DFT results

Calculations on Ca2AcPI4 (space group P2_1/m) with r²SCAN yield a cell volume V of 636.8 Å³ and a number of atoms in the cell of 16.
With optPBE-vdW, we obtain for BaNi2P2 (space group I4/mmm) a unit cell volume (Z = 2) of 187.8 Å³ and a volume per atom of 18.78 Å³.
With PBEsol, we obtain for La2PdPtAu2Al4 (space group Amm2) a conventional cell volume of 399.6 Å³ and a number of atoms in the cell of 20.
With r²SCAN+U, we obtain for K2GaVO4 (space group Pbca) a cell volume (Z = 8) of 995.8 Å³ and a volume per atom of 15.56 Å³.
With r²SCAN, we obtain for ZrSi5Ge6 (space group P3m1) a unit cell volume (Z = 1) of 270.9 Å³ and a volume per atom of 22.58 Å³.
With r²SCAN+rVV10, we obtain for CuAuTa2Se5 (space group P21/m) a unit cell volume of 763.6 Å³, a number of formula units Z of 4 and a volume per atom of 21.21 Å³.
With r²SCAN, we obtain for KHg2InO4 (space group P-1) a cell volume V of 138.5 Å³, a number of atoms in the cell of 8 and a volume per atom of 17.31 Å³.
With SCAN+rVV10, we obtain for HfZrO (space group P3m1) a cell volume V of 46.20 Å³ and a number of atoms in the cell of 3.